triclinic Ba₂Sn₈Bi (P-1, #2)
functional: DFT-r2SCAN
mean Bader basin volume (Ba): 28.3 Å³
mean Bader basin volume (Sn): 32.0 Å³
mean Bader basin volume (Bi): 34.4 Å³

CsInPo2 (I4/mcm)
functional: r2SCAN+rVV10
mean Bader charge (Cs): 0.73 e
mean Bader charge (In): 0.67 e
mean Bader charge (Po): -0.70 e